GFN1-xTB (tight binding) gives monoclinic SnGe3C4 (space group C2/m) a cell volume (32 atoms) of 427.0 Å³.

rev-vdW-DF2 gives monoclinic AlInSe2 (space group Cm) a volume of the conventional unit cell of 436.4 Å³, a number of formula units Z of 4 and a volume per atom of 27.28 Å³.

GGA-PBEsol gives PtAg3 (space group Pm-3m) a unit cell volume of 64.34 Å³ and a number of atoms in the cell of 4.

GGA-PBEsol gives orthorhombic IrPTe (space group Pmn2_1) a cell volume V of 113.7 Å³ and a number of atoms in the cell of 6.

SOGGA predicts that orthorhombic In4AlAs2Sb3 (space group Imm2) has a unit cell volume (20 atoms) of 609.5 Å³ and a volume per atom of 30.47 Å³.

rev-vdW-DF2 predicts that trigonal HfMoTe2Se2 (space group P-3m1) has a unit cell volume of 300.8 Å³ and a number of formula units Z of 2.

r²SCAN predicts that NaB4P5 (space group P-4m2) has a volume of the unit cell (Z = 4) of 545.2 Å³.

GGA-PBE predicts that SnZn6SeTe6 (space group Cm) has a conventional cell volume (Z = 2) of 803.5 Å³.

HSE gives tetragonal Ba2AgAuTe2F2 (space group P-4m2) a unit cell volume (Z = 1) of 198.5 Å³ and a volume per atom of 24.81 Å³.

rigid-ion Morse (force field) gives lithium niobate-type magnesium metatitanate a unit cell volume (hexagonal axes) of 308.6 Å³, a number of formula units Z of 6 and a volume per atom of 10.29 Å³.

rVV10 gives rhombohedral PtTe (space group R-3m) a volume of the conventional unit cell (hexagonal axes) of 292.8 Å³ and a number of formula units Z of 6.

r²SCAN predicts that AgMnTiS4 (space group Imma) has a volume of the conventional unit cell (28 atoms) of 548.3 Å³.